Calculations on Ba$_{2}$MnSi$_{2}$O$_{7}$Cl in P4bm with r2SCAN+U yield a cell volume (Z = 2) of 393.9 Å³.
With r2SCAN+rVV10, we obtain for CsTl2Sb2Cl9 in P-3m1 a cell volume (Z = 1) of 425.3 Å³ and a volume per atom of 30.38 Å³.